Computed values

[DFT (PBEsol)] yttrium lutetium gallium boride Y3LuGa2B2 in Cm: cell volume V = 306.5 Å³, number of atoms in the cell = 16